Calculated properties

We ran OFR2 on Sr2LaHfO6 in C2/m, monoclinic and found that its mean density of states in a window of roughly ±0.4 eV centred on E_F is 0.942 states/eV per atom.
When B2 VRu in Pm-3m is calculated with r2SCAN, the root-mean-square displacement of V along one axis at 0 K is 0.044 Å and the root-mean-square displacement of Ru along one axis at 0 K is 0.037 Å.
When Y2Cu3Ga5 in P-4m2, tetragonal is calculated with r2SCAN, the main component V_zz of the EFG tensor at Y is 2.75 ×10²¹ V/m² and the EFG asymmetry parameter η at the Y site is 0.69.
When BaCu2(TeO3)2Cl2 in P21 is calculated with r2SCAN, the net spin moment is 0.00 Bohr magnetons per atom.
We ran r2SCAN on CsIrV2O8 in P-3, trigonal and found that its DOS at the Fermi level (SOC included) is 0.13 per eV per atom.
When Sr2Ca(BO3)2 in C2/m, monoclinic is calculated with r2SCAN, the root-mean-square displacement of Sr along one axis at 298 K is 0.088 Å, the root-mean-square displacement of Ca along one axis at 298 K is 0.077 Å, the root-mean-square displacement of B along one axis at 298 K is 0.077 Å and the root-mean-square displacement of O along one axis at 298 K is 0.096 Å.
When Li3Ti3Ta5Ir8Si8 in Amm2, orthorhombic is calculated with an optimally tuned hybrid with spin-orbit coupling, the theoretical electronic band gap is 1.03 eV.
When a La substitutional on Ca (LaCa) in nordenskiöldine (CaSn(BO3)2) (under the most favorable growth conditions for the defect) is calculated with r²SCAN with HSE06 band edges, the defect formation energy at the valence band maximum (q = +1) is -3.16 eV and the defect formation energy at the valence band maximum (q = -1) is 6.52 eV.
We ran PBEsol on the (11-20) surface of Ru2Ir2Co in R3m (5.3 Å film) and found that its mean nearest-neighbor separation is 2.467 Å, its film thickness measured between the outermost atomic centers is 3.730 Å and its smallest interatomic separation is 2.386 Å.
When cubic TiN(100)/orthorhombic BaMgF4(010) is calculated with r²SCAN+rVV10, the shortest nearest-neighbor distance across the interface is 2.20 Å and the interface dipole barrier is 0.89 eV.
When La4Ag2Au3 in C2/m, monoclinic is calculated with r2SCAN, the ε″ (interband, 0.5 eV) is 91, the ε″ (interband, 0.75 eV) is 62, the ε″ (interband, 1 eV) is 44, the ε″ (interband, 1.25 eV) is 33, the ε″ (interband, 1.5 eV) is 24 and the ε″ (interband, 2 eV) is 13.
When BaMg4Sn3 in P4/mmm, tetragonal is calculated with r2SCAN, the bulk elastic modulus is 43 GPa.